crystal, space group, system, method, longest Mg–X distance (X = first-shell neighbor) [Å], (010) out-of-plane strain [%]
monoclinic ordered Mg0.6Zn0.4O, "C2/m, monoclinic", +1.5% biaxial strain in the (010) plane, HSE06, 2.148, -0.810